DFT results

Formula  Symmetry  Method  Result
MgP2O6 (magnesium metaphosphate)  P-31m, No. 162  SevenNet-0 (machine-learned potential)  elastic stiffness c44 70.48 GPa; polycrystalline Poisson's ratio ν (Hill average) 0.022; polycrystalline longitudinal elastic wave velocity vl 7.094 km/s; transverse wave speed cT in a polycrystalline solid 4.958 km/s; θD from the mean sound velocity 782.4 K
Hf2Nb3Pt  R-3m, No. 166  PET-OMAD-S (machine-learned potential)  elastic stiffness c44 56.27 GPa; polycrystalline Poisson's ratio ν (Hill average) 0.349; polycrystalline longitudinal elastic wave velocity vl 4.299 km/s; transverse wave speed cT in a polycrystalline solid 2.071 km/s; θD from the mean sound velocity 261.7 K
Ta7Ag6  R-3m  PET-OMAD-S (machine-learned potential)  elastic stiffness c44 48.60 GPa; polycrystalline Poisson's ratio ν (Hill average) 0.353; polycrystalline longitudinal elastic wave velocity vl 4.304 km/s; transverse wave speed cT in a polycrystalline solid 2.050 km/s; θD from the mean sound velocity 266.4 K
GaPbIO6  P312, No. 149  MACE-MPA-0 (machine-learned potential)  elastic stiffness c44 35.90 GPa; polycrystalline Poisson's ratio ν (Hill average) 0.288; polycrystalline longitudinal elastic wave velocity vl 4.650 km/s; transverse wave speed cT in a polycrystalline solid 2.538 km/s; θD from the mean sound velocity 344.9 K
Ca2SCl2  R-3m, No. 166  r2SCAN+D3(BJ)  elastic stiffness c44 8.08 GPa; polycrystalline Poisson's ratio ν (Hill average) 0.257
TiNiCu2  P4/nmm  MACE-MPA-0 (machine-learned potential)  elastic stiffness c44 57.59 GPa; polycrystalline Poisson's ratio ν (Hill average) 0.380
MgLaPtAu  R3m, No. 160  PET-MAD-S 1.6 (machine-learned potential)  elastic stiffness c44 29.83 GPa; polycrystalline Poisson's ratio ν (Hill average) 0.326; polycrystalline longitudinal elastic wave velocity vl 3.322 km/s; transverse wave speed cT in a polycrystalline solid 1.688 km/s; θD from the mean sound velocity 200.2 K
WCu2Ni  I4/mmm  SevenNet-0 (machine-learned potential)  elastic stiffness c44 88.64 GPa; polycrystalline Poisson's ratio ν (Hill average) 0.374; polycrystalline longitudinal elastic wave velocity vl 4.866 km/s; transverse wave speed cT in a polycrystalline solid 2.183 km/s; θD from the mean sound velocity 315.4 K
Pd5ZnBi  P4/mmm  PET-MAD-S 1.6 (machine-learned potential)  elastic stiffness c44 56.95 GPa; polycrystalline Poisson's ratio ν (Hill average) 0.356; polycrystalline longitudinal elastic wave velocity vl 4.018 km/s; transverse wave speed cT in a polycrystalline solid 1.902 km/s; θD from the mean sound velocity 247.3 K
Hf2Pt2TlSb  I-42d, No. 122  PET-OMAD-S (machine-learned potential)  elastic stiffness c44 70.14 GPa; polycrystalline Poisson's ratio ν (Hill average) 0.311; polycrystalline longitudinal elastic wave velocity vl 4.026 km/s; transverse wave speed cT in a polycrystalline solid 2.108 km/s; θD from the mean sound velocity 253.9 K
V2GaC  R3m, No. 160  MACE-MPA-0 (machine-learned potential)  elastic stiffness c44 87.79 GPa; polycrystalline Poisson's ratio ν (Hill average) 0.281; polycrystalline longitudinal elastic wave velocity vl 6.577 km/s; transverse wave speed cT in a polycrystalline solid 3.627 km/s; θD from the mean sound velocity 525.6 K
CoPtCuAl5  P4mm  PET-OMat-S (machine-learned potential)  elastic stiffness c44 29.70 GPa; polycrystalline Poisson's ratio ν (Hill average) 0.377; polycrystalline longitudinal elastic wave velocity vl 4.920 km/s; transverse wave speed cT in a polycrystalline solid 2.188 km/s; θD from the mean sound velocity 304.6 K
ZnSc2Hf  P4/mmm, No. 123  PET-MAD-S 1.6 (machine-learned potential)  elastic stiffness c44 60.39 GPa; polycrystalline Poisson's ratio ν (Hill average) 0.264; polycrystalline longitudinal elastic wave velocity vl 4.287 km/s; transverse wave speed cT in a polycrystalline solid 2.429 km/s; θD from the mean sound velocity 291.5 K
BeAgVO4  I-4  PET-OMat-S (machine-learned potential)  elastic stiffness c44 27.00 GPa; polycrystalline Poisson's ratio ν (Hill average) 0.313; polycrystalline longitudinal elastic wave velocity vl 5.088 km/s; transverse wave speed cT in a polycrystalline solid 2.656 km/s; θD from the mean sound velocity 371.4 K
Ga3AlBAs5  R3m  GFN1-xTB (tight binding)  elastic stiffness c44 27.42 GPa; polycrystalline Poisson's ratio ν (Hill average) 0.311; estimated Vickers hardness (empirical correlation) 4.626 GPa; polycrystalline longitudinal elastic wave velocity vl 4.803 km/s; transverse wave speed cT in a polycrystalline solid 2.515 km/s; θD from the mean sound velocity 302.1 K
HfV5W2  I4/mmm, No. 139  PET-MAD-S 1.6 (machine-learned potential)  elastic stiffness c44 39.60 GPa; polycrystalline Poisson's ratio ν (Hill average) 0.378; polycrystalline longitudinal elastic wave velocity vl 4.598 km/s; transverse wave speed cT in a polycrystalline solid 2.034 km/s; θD from the mean sound velocity 276.8 K